| Crystal | Space group | observed | Functional | Result |
|---|---|---|---|---|
| Ag(C₈H₆ON₄S)(PF₆) | Cm | - | HSE06 | electronic permittivity 2.86; refractive index 1.69; birefringence 0.159; reflectance below the gap 0.066; electronic polarisability 26.9 Å³ per formula unit |
| γ-In₂Se₃ | - | In2Se3 (phase not stated): electronic permittivity = 9.53 | HSE06 | electronic permittivity 6.54; refractive index 2.56; birefringence 0.021; reflectance below the gap 0.192; electronic polarisability 22.4 Å³ per formula unit |
| CaTm2O4 | Pnma | - | r²SCAN | electronic permittivity 3.87; lowest optical vibration at Γ 42 cm⁻¹; highest vibration at Γ, with the longitudinal shift 672 cm⁻¹; mean frequency of the polar vibrations 74 cm⁻¹ |
| MgGa₂Te₃Se | P1 | - | HSE06 | electronic permittivity 7.05; refractive index 2.66; birefringence 0.094; reflectance below the gap 0.205; electronic polarisability 33.7 Å³ per formula unit |